DFT results

| Formula | Space group | System | Theory | Remark | Result |
|---|---|---|---|---|---|
| Al<sub>2</sub>CO | P-4m2 | - | r2SCAN meta-GGA | - | aluminum electric field gradient (V<sub>zz</sub>) -6.49 ×10²¹ V/m²; (V<sub>xx</sub> − V<sub>yy</sub>)/V<sub>zz</sub> at the Al site 0.25; Al NQCC (absolute value) 23.0 MHz; max. NQR freq. (Al) 6.81 MHz; carbon electric field gradient (V<sub>zz</sub>) 1.11 ×10²¹ V/m²; (V<sub>xx</sub> − V<sub>yy</sub>)/V<sub>zz</sub> at the C site 0.00 |
| BaMg3(CO3)4 | R32 | Cl on O's site, site 9e at 0.87 0 0.5 | r2SCAN with HSE06 band edges | - | number of unpaired electrons (q = +1) 0.00; number of unpaired electrons (q = 0) 1; number of unpaired electrons (q = -1) 0.00 |
| Sr<sub>3</sub>Ni<sub>2</sub>Zn<sub>2</sub>P<sub>4</sub> | P-3m1 | - | r2SCAN meta-GGA | - | calculated energy band gap 0.0 eV |
| LaRh<sub>2</sub>Bi<sub>2</sub> | P2<sub>1</sub>/m | - | r2SCAN meta-GGA | - | ρλ along the worst axis 32.8 ×10⁻¹⁶ Ω m² |
| TiNbSi<sub>2</sub> | Immm | - | DFT (PBEsol) | - | formation energy per atom -0.5 eV atom⁻¹ |
| Cu<sub>2</sub>GeS<sub>2</sub>Te | Imm2 | - | WC | - | cell volume per atom 21 Å3/atom |
| InGeS<sub>3</sub> | P-31m | F<sub>S</sub> | HSE06 hybrid DFT | - | transition level (−/+) above E<sub>v</sub> 1.09 eV; transition level (−/+) below E<sub>c</sub> 0.82 eV |
| Na<sub>2</sub>AlH<sub>5</sub> | P4/mmm | - | DFT (PBEsol) | - | hole effective mass m<sub>h</sub>* harmonically averaged over directions 0.897 m0 |
| SiH<sub>2</sub>SeS | P1 | - | r2SCAN+rVV10 | - | hole DOS effective mass 2.2 m0; valence band effective density of states N<sub>v</sub> at 300 K 8.4e+19 per cm³; energy offset between the first and second valence bands 2.54 eV |
| Y<sub>3</sub>Pt<sub>4</sub>Ga<sub>4</sub> | Immm | - | r2SCAN meta-GGA | - | ω<sub>p</sub> 3.99 eV; root mean square (RMS) electron velocity on the Fermi surface 4.67 ×10⁵ m/s; product of electrical resistivity ρ and carrier mean free path λ 16.0 ×10⁻¹⁶ Ω m²; minimum plasma frequency 3.43 eV; ħω_p (max) 4.85 eV; figure of merit ρλ along the optimal transport axis 11.1 ×10⁻¹⁶ Ω m² |
| Fe<sub>5</sub>Rh<sub>4</sub>Ir | P4/mmm | - | r2SCAN meta-GGA | - | number of 3d electrons per iron atom in filled states 6.4; occupied Fe 3d band centre relative to E<sub>F</sub> -4.05 eV; number of 4d electrons per rhodium atom in filled states 8.4; occupied Rh 4d band centre relative to E<sub>F</sub> -3.36 eV; number of 5d electrons per iridium atom in filled states 8.1; occupied Ir 5d band centre relative to E<sub>F</sub> -3.53 eV |
| Ba2BiSbO6 | R-3 | - | r2SCAN meta-GGA | - | formation energy per atom -2.2 eV atom⁻¹ |
| V4Mo3 | R-3m | - | SG4 | - | density of electronic states g(E) within roughly 0.2 eV on either side of the Fermi level 0.883 states/eV per atom |
| RhCo<sub>2</sub>CuAl<sub>4</sub> | R-3m | - | PET-OMat-S (machine-learned potential) | - | minimum optical phonon frequency ω<sub>min</sub> at the Γ point (imaginary modes negative) 103.3 1/cm |
| AgCuIn<sub>2</sub>S<sub>4</sub> | I-42m | F<sub>S</sub> | r2SCAN with HSE06 band edges | - | donor level (0/+) above E<sub>v</sub> 1.07 eV; donor level (0/+) below E<sub>c</sub> 0.01 eV |
| K2ZnGeS4 | No. 15 | (10-1) face | r2SCAN meta-GGA | - | valence band maximum below the vacuum level 4.9 eV |
| Mo<sub>4</sub>Rh<sub>3</sub>Pt | Fmm2 | - | rev-vdW-DF2 | - | density of electronic states g(E) within roughly 0.2 eV on either side of the Fermi level 0.626 states/eV per atom |
| F in an interstitial site at the interface between NiSi(212) and the Si(001) substrate | - | 1.69 × 10¹⁴ atoms per square centimeter | HSE06 hybrid DFT | another sort of site lies lower; a lone dopant may differ; an idealized interface; the same calculation in r2SCAN failed its lab check | electron barrier height 0.87 eV; p-type Schottky barrier height 0.28 eV |
| CrCoB | Pnma | - | r2SCAN meta-GGA | - | density 7.32 g/cm^3; formation energy with respect to competing phases 60 meV per atom; cohesive energy 5.02 eV atom⁻¹; N(E<sub>F</sub>) 0.48 per eV per atom |
| cubic CaTe(100) deposited on cubic SrSe(100) | - | - | r2SCAN+rVV10 | - | work of separation 0.940 J/m^2; shortest distance across the interface 3.04 Å; interfacial dipole 0.952 eV |
| Sc2SeI2 | R-3m | - | r2SCAN+rVV10 | - | DOS at the Fermi level (SOC included) 0.39 per eV per atom |
| Sn | I4/m | - | r2SCAN meta-GGA | - | imaginary part of the interband dielectric function at 0.5 eV 175; imaginary part of the interband dielectric function at 0.75 eV 104; imaginary part of the interband dielectric function at 1 eV 68; imaginary part of the interband dielectric function at 1.25 eV 62; imaginary part of the interband dielectric function at 1.5 eV 35; imaginary part of the interband dielectric function at 2 eV 18 |
| Nb<sub>3</sub>I<sub>7</sub>Cl | P3m1 | - | r2SCAN+rVV10 | - | electron density-of-states effective mass 8.2 m0; effective DOS N<sub>c</sub> (T = 300 K) 5.8e+20 per cm³; CB1–CB2 separation within the CBM spin channel 0.16 eV; valence-band hole effective mass 2.2 m0; hole DOS effective mass 3.9 m0; valence band effective density of states N<sub>v</sub> at 300 K 2e+20 per cm³ |
| LaFe<sub>4</sub>Si<sub>2</sub> | P4<sub>2</sub>/mnm | - | r2SCAN meta-GGA | - | site magnetic moment (max.) 2.67 μ_B; spontaneous magnetization 1.05 T; modulus of the electron spin polarization P(E<sub>F</sub>) 32 %; energy of the lowest non-ferromagnetic order relative to the ferromagnetic state 30 meV per magnetic atom |